Gd3NSe3 (Pnma, orthorhombic) by DFT-r2SCAN => shear modulus 31 GPa, Young's modulus 81 GPa
SrCN2 (C2/m, monoclinic) by r²SCANh => formation energy -0.97 eV per atom; vs observed: SrCN2 (phase not stated): formation enthalpy = -72.5 kcal/mol (298 K)
LiMgGaAlPbBi (P-1) by DFT-r2SCAN => volume 24.6 Å³ per atom
Hg0.25Cd0.75S0.875Se0.125–Hg0.25Cd0.75S heterointerface (substrate: InP(001)) by HSE06 + SOC => electron barrier from the first layer into the second 0.021 eV, hole barrier from the first layer into the second 0.095 eV, computed first layer's gap 1.486 eV, computed second layer's gap 1.602 eV
Tl3TbTm2Se6 (C2/m, monoclinic) by r²SCAN+rVV10 => volume 28.0 Å³ per atom
Ag2HgZrTe4 (I-42m) by PET-OMat-S (machine-learned potential) => volume 34.8 Å³ per atom
Ta3Ru (P4/mmm, tetragonal) by DFT-r2SCAN => states at Fermi level with spin-orbit coupling 0.36 per eV per atom, cohesive energy with spin-orbit coupling 7.48 eV/atom
V10Si6P (P-31m, trigonal) by DFT-r2SCAN => hydrostatic bulk modulus 198 GPa
MgNiSi (Pnma) by DFT-r2SCAN => electrons per atom (filled shells, Ni 3d) 9.0, band centre from the Fermi level (filled shells, Ni 3d) -2.59 eV, electrons per atom (filled shells, Si 3p) 3.6, band centre from the Fermi level (filled shells, Si 3p) -3.79 eV
NbVMo6 (Amm2, orthorhombic) by DFT-r2SCAN => width of hyperbolic range 0.00 eV, mean interband ε2 from 800 to 2500 nm 35
stannite-type Cu2MgSnS4, conduction-band electrons by r²SCAN + SOC (remark: The undoped crystal's own electrons and holes change the coefficient by 10 μV/K or more up to 10¹⁸ per cm³ at 900 K, and the second set's often at heavier doping and lower temperature too. Those values hang on the gap, and on giving electrons and holes the same relaxation time. r2SCAN usually makes a gap too narrow. HSE06 gives these bands a gap of 1.47 eV) => highest power factor over relaxation time (with a coefficient of at least 100 microvolt per K, 300 K) 1.6 ×10¹⁰ W/(m K² s), highest power factor over relaxation time (with a coefficient of at least 100 microvolt per K, 600 K) 4.3 ×10¹⁰ W/(m K² s), highest power factor over relaxation time (with a coefficient of at least 100 microvolt per K, 900 K) 12 ×10¹⁰ W/(m K² s)
V4SiO9 (Pc, monoclinic) by r²SCAN+U => density 3.81 g/cm³, energy above competing phases 122 meV/atom
FrCsAgScCl6 (F-43m) by HSE06+BSE => binding energy of the lowest direct exciton 1.111 eV, energy of the lowest bright exciton 3.918 eV, refractive index at 589 nm with excitons 1.913
α-AgGaO2, antisite gallium on the silver sublattice by DFT-HSE06 (remark: further charges may be stable) => transition level above valence band (+2/+1) 0.91 eV, transition level below conduction band (+2/+1) 1.10 eV, transition level above valence band (+1/0) 1.02 eV, transition level below conduction band (+1/0) 1.00 eV
Zr4CS (C2/m, monoclinic) by DFT-r2SCAN => energy above hull 80 meV/atom, cohesive energy 6.51 eV/atom, density 5.98 g/cm³
MgO (Fm-3m, cubic), nickel interstitial by DFT-HSE06 (remark: further charges may be stable) => transition level above valence band (+2/+1) 1.87 eV, transition level below conduction band (+2/+1) 4.68 eV, transition level above valence band (+1/0) 4.24 eV, transition level below conduction band (+1/0) 2.30 eV
LiLaGe (P-62m, hexagonal) by DFT-r2SCAN => permittivity at 633 nm (ε1) 13, permittivity at 633 nm (ε2) 26
CdSnPAs (I2_12_12_1, orthorhombic) by DFT-r2SCAN => volume 26.9 Å³ per atom
C24H20BRb (I-42m, tetragonal) by DFT-r2SCAN (remark: signs depend on the cell's orientation) => second-harmonic coefficient (d14) 0.51 pm/V
Ca6MnO8 (Fm-3m, cubic) by DFT-r2SCAN => magnetic moment 0.00 μB per atom
W2MoTe6 (P-6m2, hexagonal) by r²SCAN and r²SCAN+rVV10 => highest polar longitudinal frequency 293 cm-1
BaIr2In8 (C2/m, monoclinic) by DFT-r2SCAN => reflectance (450 nm) 53 %, reflectance (550 nm) 56 %, reflectance (633 nm) 57 %, reflectance (650 nm) 57 %
Fe2Co4Ge2C (I4/mmm) by DFT-r2SCAN => electrons per atom (filled shells, Ge 4p) 3.1, band centre from the Fermi level (filled shells, Ge 4p) -4.87 eV, electrons per atom (filled shells, C 2p) 3.5, band centre from the Fermi level (filled shells, C 2p) -5.89 eV
Zr2TiPt (P4/mmm, tetragonal) by DFT-r2SCAN => formation energy -0.56 eV per atom
CaRu2 (Cmcm, orthorhombic) by DFT-r2SCAN => field gradient Vzz (Ca) 0.55 ×10²¹ V/m², field gradient's asymmetry (Ca) 0.12, quadrupole coupling size (Ca) 0.539 MHz, highest NQR line (Ca) 0.115 MHz
AlInP2(100) (P-4m2) [zincblende (110)] on Ga2AsP(100) (P-4m2) [zincblende (110)] by r²SCAN+rVV10 with dielectric-dependent hybrid r²SCAN band edges (remark: not checked against measurements) => valence offset (film less substrate) -0.46 eV, conduction offset (film less substrate) 0.07 eV
C12H16MgO8 (P2_1/c, monoclinic) by r²SCAN+rVV10 => volume 8.7 Å³ per atom
La4InBiO (Cmcm, orthorhombic) by r²SCAN+rVV10 => electrons per atom (filled shells, O 2p) 4.7, band centre from the Fermi level (filled shells, O 2p) -5.16 eV
CaGaF5 (P2_12_12_1, orthorhombic) by DFT-r2SCAN => hole mass (along a) 8.0 m_e, hole mass (along c) 26 m_e
MnGeTe4 (P2/m) by r²SCAN + SOC => orbital moments (spins along b, Mn) 0.065 μB
C12H8FeMoN2O4 (P2_1/m, monoclinic) by r²SCAN+rVV10 => electrons per atom (filled shells, N 2p) 3.3, band centre from the valence band top (filled shells, N 2p) -6.17 eV, electrons per atom (filled shells, H 1s) 0.6, band centre from the valence band top (filled shells, H 1s) -7.49 eV, electrons per atom (filled shells, Fe 3d) 6.0, band centre from the valence band top (filled shells, Fe 3d) -3.91 eV
K4Ru2OCl10 (I4/mmm, tetragonal) by DFT-HSE06 => electronic permittivity 3.73, refractive index 1.93, birefringence 0.486, reflectance below the gap 0.101, electronic polarisability 47.6 Å³ per formula unit